r2SCAN+rVV10 predicts that copper aluminium disulphide (space group Pna2$_1$) has a unit cell volume (16 atoms) of 291.4 Å³. r2SCAN meta-GGA predicts that potassium hexachlorohafnate(IV) (space group P2$_1$/c) has a unit-cell volume (18 atoms) of 528.1 Å³. DFT (PBEsol) predicts that rock-salt PbSe (space group Fm-3m) has a conventional cell volume of 227.1 Å³, a number of formula units Z of 4 and a volume per atom of 28.39 Å³. r2SCAN meta-GGA predicts that cupric ferrite (space group P4$_1$22) has a unit cell volume of 292.0 Å³ and a number of formula units Z of 4. r2SCAN meta-GGA gives Li$_4$Cu$_3$Mn$_3$Sn$_2$O$_{16}$ (space group Cm) a cell volume (56 atoms) of 559.4 Å³. r2SCAN meta-GGA gives InGa$_2$AlAs$_4$ (space group Cm) a cell volume V (16 atoms) of 386.8 Å³ and a volume per atom of 24.17 Å³. vdW-DF2 gives CBr$_2$OS (space group P2$_1$/c) a unit cell volume of 499.1 Å³ and a number of formula units Z of 4. HSE06 hybrid DFT predicts that FrRbK$_2$Br$_4$ (space group P2/m) has a conventional cell volume (8 atoms) of 337.5 Å³. r2SCAN+rVV10 gives Ba$_6$RhN$_2$ (space group C2/m) a unit cell volume of 668.5 Å³ and a number of atoms in the cell of 18. OFR2 gives NaMoCl$_6$ (space group R$\bar{3}$) a unit cell volume (hexagonal axes) of 572.6 Å³ and a number of formula units Z of 3. MACE-MPA-0 (machine-learned potential) gives CaCu$_4$Zn$_2$ (space group I4/mmm) a cell volume of 213.9 Å³ and a number of atoms in the cell of 14. rVV10 predicts that C$_8$H$_8$BrNO$_2$ (space group P2$_1$) has a volume of the unit cell of 409.8 Å³ and a number of atoms in the cell of 40. r2SCAN meta-GGA predicts that Ca$_3$InN$_3$ (space group P6$_3$/m) has a volume of the unit cell (14 atoms) of 240.7 Å³. DFT (PBEsol) predicts that TaBAsO (space group P4/nmm) has a volume of the unit cell (8 atoms) of 100.7 Å³. r2SCAN+rVV10 predicts that PbFCl-type neodymium oxide chloride has a cell volume V (Z = 2) of 110.0 Å³. DFT (PBEsol) predicts that Zn$_2$STe (space group P$\bar{4}$m2) has a unit-cell volume of 93.29 Å³, a number of formula units Z of 1 and a volume per atom of 23.32 Å³. r2SCAN meta-GGA gives CuCo₃Lu₂B₄ (space group P4̄m2) a conventional cell volume of 109.1 Å³ and a number of formula units Z of 1. r2SCAN meta-GGA predicts that CuHSe (space group Ama2) has a volume of the unit cell of 183.8 Å³, a number of atoms in the cell of 12 and a volume per atom of 15.32 Å³. r2SCAN meta-GGA predicts that Pd$_5$GaAs (space group P4/mmm) has a volume of the unit cell of 107.9 Å³ and a number of formula units Z of 1. r2SCAN meta-GGA gives rock-salt ScN (space group Fm-3m) a cell volume (Z = 4) of 91.04 Å³. r2SCAN meta-GGA gives V3FeAl2C2 (space group P3m1) a unit cell volume (8 atoms) of 92.62 Å³. r2SCAN meta-GGA predicts that W3B (space group Cmcm) has a unit-cell volume of 212.0 Å³ and a number of formula units Z of 4. MACE-MPA-0 (machine-learned potential) predicts that LaGdBiO$_2$ (space group P4/mmm) has a unit cell volume of 224.6 Å³ and a number of formula units Z of 2. PBE+U gives Li$_2$TaSbO$_6$ (space group C2/m) a unit cell volume (Z = 4) of 498.8 Å³.